DFT results

Formula	Symmetry	Theory	Result
Ba$_5$Bi$_2$OS	P4/mmm	MACE-MPA-0 (machine-learned potential)	unit cell volume 346.7 Å³; number of formula units Z 1
Ge$_3$SiO$_8$	Cmmm	r2SCAN-L	volume of the unit cell 216.9 Å³; number of formula units Z 2